Simulation summary

At the r2SCAN level, rhombohedral CoLa$_2$MnO$_6$ shows a unit cell volume (hexagonal axes) of 348.0 Å³, a number of formula units Z of 3 and a volume per atom of 11.60 Å³.